First-principles data

- HfZr2Pt4Sb4 in I-42m: r2SCAN+SOC (remark: The undoped crystal's own electrons and holes change the coefficient by 10 μV/K or more up to 10¹⁸ per cm³ at 900 K, and the second set's often at heavier doping and lower temperature too. Those values hang on the gap, and on giving electrons and holes the same relaxation time. HSE06 gives these bands a gap of 1.15 eV) S_undoped(600 K) -197 μV K⁻¹, S_undoped(900 K) -114 μV K⁻¹
- hexagonal scandium lithium oxide (ScLiO2) in P63/mmc: CAM-B3LYP calculated minimum direct band gap 8.458 eV
- Pd15InSn4 in P4/mmm: r²SCAN 4d orbital population per Pd atom (occupied states) 9.4, centre of gravity of the occupied Pd 4d states with respect to the Fermi energy -2.59 eV, 5s orbital population per In atom (occupied states) 1.1, centre of gravity of the occupied In 5s states with respect to the Fermi energy -5.81 eV, 5p orbital population per In atom (occupied states) 1.9, centre of gravity of the occupied In 5p states with respect to the Fermi energy -3.56 eV
- orthorhombic Y2W3O12 in Pbcn: r2SCAN+U volumetric mass density 4.26 g/cm^3, E_compound − E_competing phases 20 meV atom⁻¹ [lab value: density = 4.4 g/cm³]